Simulation summary

formula & symmetry & system & theory & heat-carrier mean free path (median) [nm] & median velocity of the phonons responsible for heat conduction [km/s] & thermal-conductivity-weighted median phonon lifetime [ps] \\
\hline
MgBeSe2 & I-42d, tetragonal & for T = 300 K & DFT (r2SCAN) & 120 & 2.7 & 41 \\